Computed values

Co2CdGe2 (C2/m) by HISS -> conventional cell volume (Z = 2) 142.7 Å³
TlF (thallium fluoride) (P213) by r²SCAN+rVV10 -> volume of the unit cell 163.0 Å³, number of formula units Z 4
MgCl2 (magnesium chloride) (Cmce) by vdW-DF-cx -> unit cell volume 277.3 Å³, number of atoms in the cell 12
CsSnCl3 (R-3) by PBE -> cell volume (hexagonal axes) 1303 Å³, number of atoms in the cell 30, volume per atom 43.43 Å³
C10H14MgN4O8 (P-1) by SevenNet-l3i5+D3(BJ) (machine-learned potential) -> unit cell volume 338.2 Å³, number of atoms in the cell 37
ScAsSe (Pnma) by PBEsol -> cell volume V (12 atoms) 228.5 Å³
TiIrAs (Pnma) by r²SCAN+rVV10 -> conventional cell volume 180.1 Å³, number of atoms in the cell 12, volume per atom 15.01 Å³
vulcanite copper monotelluride (Pmmn) by r2SCAN -> volume of the conventional unit cell 96.60 Å³, number of formula units Z 2